DFT results

We ran r²SCAN+rVV10 shifted to the HSE06 gap on Ba2Se5SnZn [Cmc21] and found that its long-wavelength refractive index is 2.72, its high-frequency dielectric constant ε∞ is 7.39, its real refractive index (589 nm) is 2.83, its double refraction at long wavelengths is 0.051, its birefringence Δn at 589 nm is 0.268 and its direct absorption edge (α = 1 μm⁻¹) is 0.78 eV.
When FePtV6 [Amm2] is calculated with r²SCAN+SOC, the magnetocrystalline anisotropy constant is 0.40 MJ/m³, the anisotropy energy E_ani is 0.044 meV per magnetic atom and the spin-only saturation magnetization μ₀M_s is 0.16 T.
We ran r²SCAN+rVV10 on a self-trapped electron in palladium selenite (PdSeO3) [C2/m] (remark: no self-trapped carrier was found) and found that its E_trap is 0.00 eV.
We ran r2SCAN on V9W4 [R-3m] and found that its ⟨V_Bader⟩(V) is 11.6 Å3 and its ⟨V_Bader⟩(W) is 19.9 Å3.
When Ag2Ge3Li3 [Pn-3m] is calculated with r2SCAN, the reflectivity at 450 nm is 72 %, the reflectivity at 550 nm is 77 %, the reflectivity at 633 nm is 77 % and the reflectivity at 650 nm is 78 %.
We ran r2SCAN on MgN6Nb3Sc2 [C2/m] and found that its maximum ρλ over the transport axes is 39.4 ×10⁻¹⁶ Ω m².
We ran GFN1-xTB (tight binding) on AlGa4In2P7 [Imm2] (uniaxial strain ∥ [100]: -2%) and found that its strain energy per atom is 2.801 meV/atom and its uniaxial stress (+ tensile, − compressive) is -1.956 GPa.
When F7RhZn [Imma] is calculated with r2SCAN, the Neel temperature is 3.3 K, the mean-field transition temperature TMF is 4.3 K, the ΘCW is -3.4 K, the magnon energy bandwidth is 1.2 meV and the maximum magnon propagation speed is 0.57 km/s.
We ran r²SCAN+SOC on electrons in Bi2Ge2O7 [C2/m] and found that its Seebeck coefficient at 900 K and a carrier concentration of 1e+18 cm⁻³ is -572 μV/K, its Seebeck coefficient at 900 K and a carrier concentration of 1e+19 cm⁻³ is -375 μV/K, its Seebeck coefficient at 900 K and a carrier concentration of 1e+20 cm⁻³ is -189 μV/K and its Seebeck coefficient at 900 K and a carrier concentration of 1e+21 cm⁻³ is -64 μV/K.
When As4GaIn3 [Pmn21] is calculated with HSE03, the average volume per atom is 27.1 Å³ per atom.
When C5H5N9 [P-1] is calculated with r²SCAN+rVV10 shifted to the HSE06 gap, the long-wavelength refractive index is 1.91, the high-frequency dielectric constant ε∞ is 3.65, the real refractive index (589 nm) is 2.00, the double refraction at long wavelengths is 0.764, the birefringence Δn at 589 nm is 0.897 and the reciprocal dispersive power is 13.
When CoGe2In3Sc3(10-10) surface [P-62m] (18.2 Å slab) is calculated with r2SCAN, the E_vac − EF is 3.77 eV.